Computed values

r2SCAN+rVV10 run on SrSb2O4 (C2/m), at 600 K finished: cubic forces at classical thermal displacements percent of harmonic = 22, four phonon percent of heat carrying phonons scattering = 13, tunnelling percent of conductivity = 20